{"compound": "GdCd4O(BO3)3", "space_group": "Cm", "method": "LDA", "volume of the unit cell (36 atoms) [Å³]": 413.3}
{"compound": "Ag3NaO4", "space_group": "Pm-3n", "method": "r²SCAN", "volume of the unit cell (Z = 2) [Å³]": 202.6}
{"compound": "Ge3Sn2SeTe4", "space_group": "Imm2", "method": "r²SCAN", "volume of the unit cell (20 atoms) [Å³]": 581.9}
{"compound": "GaLuTeO6", "space_group": "P312", "method": "r²SCANh", "volume of the unit cell (9 atoms) [Å³]": 106.2}